DFT results

WMo2O6 (P42/mnm), for T = 600 K; r2SCAN+U; phonon frequency at which cumulative κ_lat reaches 50% of the total: 71 cm⁻¹; phonon frequency at which cumulative κ_lat reaches 90% of the total: 199 cm⁻¹
MoAl4 (Cm), for T = 300 K; r²SCAN; phonon frequency at which cumulative κ_lat reaches 50% of the total: 73 cm⁻¹; phonon frequency at which cumulative κ_lat reaches 90% of the total: 198 cm⁻¹
lanthanum diselenide (P21/c), for T = 300 K; r2SCAN+rVV10; phonon frequency at which cumulative κ_lat reaches 50% of the total: 49 cm⁻¹; phonon frequency at which cumulative κ_lat reaches 90% of the total: 123 cm⁻¹
Pt2SnSe6 (C2/m), for T = 600 K; r2SCAN+rVV10; phonon frequency at which cumulative κ_lat reaches 50% of the total: 53 cm⁻¹; phonon frequency at which cumulative κ_lat reaches 90% of the total: 110 cm⁻¹
BaNbO2N (P4mm), for T = 300 K; r²SCAN; phonon frequency at which cumulative κ_lat reaches 50% of the total: 76 cm⁻¹; phonon frequency at which cumulative κ_lat reaches 90% of the total: 309 cm⁻¹
La2FeAlO6 (R-3), at 600 K; r2SCAN+U; phonon frequency at which cumulative κ_lat reaches 50% of the total: 114 cm⁻¹; phonon frequency at which cumulative κ_lat reaches 90% of the total: 467 cm⁻¹
AgAlSeS (I212121), for T = 300 K; r²SCAN; phonon frequency at which cumulative κ_lat reaches 50% of the total: 38 cm⁻¹; phonon frequency at which cumulative κ_lat reaches 90% of the total: 352 cm⁻¹
NdMnO3 (Pnma), at 300 K; r2SCAN+U; phonon frequency at which cumulative κ_lat reaches 50% of the total: 66 cm⁻¹; phonon frequency at which cumulative κ_lat reaches 90% of the total: 289 cm⁻¹